DFT results

At the HSE06 + spin-orbit coupling level, hole carriers in Cu2 Mg3 P4 Zn2 [#164] shows a 900 K Seebeck coefficient when doped to 1e+18 carriers per cubic centimeter of -5 uV/K, a 900 K Seebeck coefficient when doped to 1e+19 carriers per cubic centimeter of 17 uV/K and a 900 K Seebeck coefficient when doped to 1e+20 carriers per cubic centimeter of 127 uV/K.
At the r2SCAN level, C2 Rh1 Sr1 [#38] shows a mean atomic volume of 15.6 Å^3/atom.
At the r2SCAN+rVV10 level, C15H13ClN2O2 [P-1] shows a NN H–N separation of 1.03 Å, a NN C–H separation of 1.08 Å, a NN C–O separation of 1.23 Å, a NN C–N separation of 1.29 Å, a shortest C–C bond length of 1.39 Å and a NN C–Cl separation of 1.74 Å.
At the r2SCAN level, a (001)-oriented Cl1 Mo1 O4 Tm1 surface [#12] (remark: 4f levels left out) shows a surface ionization potential of 8.56 eV.